First-principles data

- Ti₂MoSi₆ (titanium molybdenum silicide) (C222): LDA DOS within ~0.2 eV of EF 0.289 states/eV per atom
- CmO₂ (Fm3̄m), -1% biaxial strain parallel to (111): EV93 net magnetization 2.00 Bohr magnetons per atom
- RbKP₃ (rubidium potassium phosphide) (Fmmm): r²SCAN+rVV10 atomic volume 29.7 Å³ per atom
- intermetallic Sc₄RhAl₃ (P4/mmm): r2SCAN NN Sc–Rh separation 2.80 Å, NN Sc–Al separation 2.91 Å
- Sc₂SbSe (P6̄m2): r2SCAN CIE 1976 lightness 65, a* value 1, CIELAB yellow-blue coordinate b* 2, CIELAB chroma C* 3
- intermetallic Ti₂RhGa (Cmmm): r2SCAN CIE 1976 lightness 80, a* value -2, CIELAB yellow-blue coordinate b* 6, CIELAB chroma C* 6
- cubic FeSe₂, substitutional S on the Se site (S_Se): r²SCAN with HSE06 band edges full width at half maximum of the emission band at 300 K for hole capture at charge 0 0.18 eV
- 2H-CuInO2 (P63/mmc): r2SCAN lattice vibrational free energy at 50 K 57 meV/atom, lattice vibrational free energy at 100 K 55 meV/atom, lattice vibrational free energy at 200 K 42 meV/atom, lattice vibrational free energy at 298 K 21 meV/atom, lattice vibrational free energy at 600 K -80 meV/atom, lattice vibrational free energy at 1000 K -271 meV/atom
- ZnGa₂Te₂Se₂ (P1): r²SCAN+rVV10 atomic volume 26.9 Å³ per atom
- ScGe₂ (scandium germanide) (Cmcm): r2SCAN energy below which phonons contribute half of the electrical resistivity at 77 K 15 meV
- intermetallic CuAu₆In₂ (P4₂/mnm): r2SCAN atomic volume 17.6 Å³ per atom
- CaPt₂Si (calcium platinum silicide) (Pnma): r2SCAN Vzz(Ca) -1.41 ×10²¹ V/m², (Vxx − Vyy)/Vzz at the Ca site 0.85, absolute value of eQV_zz/h at the calcium nucleus 1.39 MHz, highest nuclear quadrupole resonance frequency of calcium 0.276 MHz, Vzz(Si) 1.96 ×10²¹ V/m²
- rhombohedral Bi2Te3 (R-3m), no spin: r²SCAN+rVV10 formation energy per atom -0.27 eV per atom; vs measured: Bi2Te3 (hexagonal, R-3m): formation enthalpy -78.7 kJ/mol (298 K)
- intermetallic PdAuNiSn₂ (P3m1), +0.5% biaxial strain parallel to (101̄0): PBEsol lowest q = 0 optical phonon frequency ν_opt (minus sign if imaginary) 59.92 cm⁻¹
- perovskite LaZrO₂N, T/K = 600: r2SCAN κ_lat (a axis) 1.9 W m⁻¹ K⁻¹, lattice contribution to the b-axis thermal conductivity 2.5 W m⁻¹ K⁻¹, lattice thermal conductivity along the c axis 2.1 W m⁻¹ K⁻¹
- CsTl₂F₇ (cesium thallium fluoride) (Cmmm): r2SCAN hydrostatic pressure coefficient of the energy gap 67.9 meV/GPa, theoretical V(dE_g/dV) -4.25 eV, theoretical logarithmic volume derivative of the minimum direct bandgap -5.06 eV, modulus of hydrostatic compression 62.6 GPa